{"compound": "NaNCO", "space_group": "R3m, #160", "method": "DFT-r2SCAN", "hole mass (harmonic mean over directions) [m_e]": 2.329}
{"compound": "RuLi", "space_group": "Pm-3m, #221", "method": "DFT-r2SCAN", "density [g/cm³]": 7.21, "cohesive energy [eV/atom]": 3.37, "states at Fermi level [per eV per atom]": 0.599}
{"compound": "Ir2NpGe2", "space_group": "P4/nmm, #129", "method": "DFT-r2SCAN", "density [g/cm³]": 14.08, "energy above competing phases [meV/atom]": -65, "cohesive energy [eV/atom]": 6.01, "states at Fermi level [per eV per atom]": 0.52}
{"compound": "Mn5Si3-type Y5Si3", "method": "DFT-r2SCAN", "formation energy [eV per atom]": -0.78}
{"compound": "HoCoPd6", "space_group": "Fm-3m", "method": "DFT-r2SCAN", "remark": "4f moments left out; the magnetic order is undecided", "largest atomic moment [μB]": 2.40, "magnetisation [T]": 0.28, "size of the spin polarisation at Fermi level [%]": 31, "lead of parallel spins over the best other order [meV per magnetic atom]": 1}
{"compound": "Ti2AlN", "space_group": "P63/mmc", "system": "+2.4% biaxial strain in the (0001) plane, other dimensions held", "method": "PET-OMAD-S (machine-learned potential)", "energy relative to the unstrained cell [meV/atom]": 15.02, "mean in-plane stress, positive in tension [GPa]": 7.492}
{"compound": "PdMg2N2", "space_group": "Cmc21, #36", "method": "HSEsol", "formation energy [eV per atom]": -0.40}
{"compound": "Ac3BiSe3", "space_group": "C2", "method": "r2SCAN+rVV10", "magnetic moment [μB per atom]": 0.00}